## Sr2MgAu4Ga3 (space group P-4m2)
r²SCAN results
resistivity–mean free path product along the worst axis: 22.5 ×10⁻¹⁶ Ω m²

## orthorhombic Ti₂GaB₂ (space group Cmmm)
r²SCAN results
resistivity–mean free path product along the worst axis: 25.7 ×10⁻¹⁶ Ω m²

## orthorhombic Sr₈In₂Si (space group Immm)
r²SCAN results
resistivity–mean free path product along the worst axis: 131 ×10⁻¹⁶ Ω m²
spin polarization P of the electric current: 61 %

## tetragonal MoNi₆Ga (space group P4/mmm)
r²SCAN results
resistivity–mean free path product along the worst axis: 26.8 ×10⁻¹⁶ Ω m²

## monoclinic AuGeTe (space group P2₁/c)
r2SCAN+rVV10 results
resistivity–mean free path product along the worst axis: 85.3 ×10⁻¹⁶ Ω m²

## tetragonal Pr₅Ga₃ (space group I4/mcm)
r²SCAN results
resistivity–mean free path product along the worst axis: 39.2 ×10⁻¹⁶ Ω m²
spin polarization P of the electric current: 6 %

## tetragonal CaAu₈Zn₄ (space group I4/mmm)
r²SCAN results
resistivity–mean free path product along the worst axis: 13.8 ×10⁻¹⁶ Ω m²

## trigonal V₂W₆Mo (space group P-3m1)
r²SCAN results
resistivity–mean free path product along the worst axis: 10.5 ×10⁻¹⁶ Ω m²